monoclinic CeBr₃Cl in #12; r²SCAN+rVV10 shifted to the HSE06 gap; refractive index at 589 nm (perpendicular to the ab plane) 2.82; refractive index at 589 nm (along a) 3.03; refractive index at 589 nm (along b) 3.42
triclinic AgTcH₂Cl₈ in #2; r²SCAN+rVV10 shifted to the HSE06 gap; refractive index at 589 nm (at 8° from c) 1.66; refractive index at 589 nm (at 32° from a) 1.95; refractive index at 589 nm (at 33° from b) 2.27
tetragonal Ag₂Cu₂TiS₄ in #121; r²SCAN shifted to the HSE06 gap; refractive index at 589 nm (across c) 2.96; refractive index at 589 nm (along c) 2.86
monoclinic Na₂Sr₂US₆ in #12; r²SCAN+rVV10 shifted to the HSE06 gap; refractive index at 589 nm (at 6° from c) 2.34; refractive index at 589 nm (nearly perpendicular to the bc plane) 2.42; refractive index at 589 nm (along b) 2.48